{"formula": "CdRbGeAs2", "sg": "P-1", "xc": "r²SCAN+rVV10", "net spin moment [Bohr magnetons per atom]": 0.00}
{"formula": "TiYSi2O7", "sg": "C2", "xc": "r²SCAN+U and HSE06", "remark": "signs depend on the cell's orientation", "piezo constant e14 [C/m²]": 0.35, "piezo constant e16 [C/m²]": 0.22, "piezo constant e21 [C/m²]": -0.34, "piezo constant e22 [C/m²]": -0.34, "piezo constant e23 [C/m²]": -0.38, "piezo constant e25 [C/m²]": 0.30}
{"formula": "MnSrTeO6", "sg": "P312", "xc": "r²SCAN+U", "√⟨u_c²⟩ of O at 298 K [angstrom]": 0.091, "root-mean-square displacement of oxygen perpendicular to the c axis at 298 K [angstrom]": 0.083}
{"formula": "Ba2HfZrO6", "sg": "Fm-3m", "xc": "r2SCAN meta-GGA", "density-of-states mass of conduction electrons [m_0]": 1.5, "effective DOS Nc (T = 300 K) [per cm³]": 4.5e+19, "energy offset of the second conduction band from the first [eV]": 0.00, "effective mass (holes) [m_0]": 2.1, "density-of-states mass md* for holes [m_0]": 6.9, "effective density of states in the valence band at 300 K [per cm³]": 4.5e+20}
{"formula": "RbLuSe2O8", "sg": "C2/m", "xc": "r2SCAN meta-GGA", "E above hull [meV/atom]": 0.0, "atomization energy per atom [eV atom⁻¹]": 4.42, "ρ_calc [g/cm3]": 4.23}
{"formula": "RbNaTiBr6", "sg": "P312", "xc": "r²SCAN+rVV10", "size of the Na NMR quadrupolar coupling CQ [MHz]": 0.619, "highest Na NQR frequency [MHz]": 0.310, "EFG Vzz (Ti) [×10²¹ V/m²]": -0.35, "asymmetry parameter of the electric field gradient at Ti": 0.00, "size of the Ti NMR quadrupolar coupling CQ [MHz]": 2.08, "highest Ti NQR frequency [MHz]": 0.446}
{"formula": "Al5ZnHf2", "sg": "Pbam", "xc": "r2SCAN meta-GGA", "unscreened intraband plasma energy [eV]": 5.38, "minimum unscreened plasma energy over polarizations [eV]": 5.31, "energy of the lowest plasmon mode [eV]": 16.43, "total solar absorptance of an opaque surface [%]": 39, "fraction of daylight transmitted by a 10-nm-thick film [%]": 23, "bandwidth of hyperbolic dispersion [eV]": 0.00}
{"formula": "CaCu2SiSe4", "sg": "I-42m", "xc": "HSEsol", "incompressibility [GPa]": 55}
{"formula": "AgRb2AsS4", "sg": "P-1", "xc": "r²SCAN+rVV10", "E_form [eV atom⁻¹]": -0.77}
{"formula": "Sr3ZnPdO6", "sg": "R-3c", "xc": "HSE06 hybrid DFT", "calculated band gap [eV]": 3.83}
{"formula": "AgMnV2O7", "sg": "C2", "xc": "r²SCAN+U", "E above hull [meV/atom]": 10, "ρ_calc [g/cm3]": 4.37}
{"formula": "Pd3Mg2Y", "sg": "P4/mmm", "xc": "r2SCAN meta-GGA", "EFG Vzz (Y) [×10²¹ V/m²]": -3.32, "asymmetry parameter of the electric field gradient at Y": 0.00, "EFG Vzz (Mg) [×10²¹ V/m²]": 0.15, "asymmetry parameter of the electric field gradient at Mg": 0.00, "size of the Mg NMR quadrupolar coupling CQ [MHz]": 0.706, "highest Mg NQR frequency [MHz]": 0.212}